Computed values

r²SCAN predicts that InGa3Al2P6 (Pmm2, no. 25) has a cell volume of 254.5 Å³, a number of atoms in the cell of 12 and a volume per atom of 21.21 Å³.

r²SCAN predicts that Ca2Al3Si (P-6m2) has a unit cell volume of 143.2 Å³, a number of atoms in the cell of 6 and a volume per atom of 23.87 Å³.

r²SCAN gives Sc4B (P-3m1, no. 164) a volume of the conventional unit cell of 203.5 Å³ and a number of formula units Z of 2.

GGA-PBEsol gives VNi6Ge6 (P6/mmm) a unit-cell volume of 164.8 Å³ and a number of formula units Z of 1.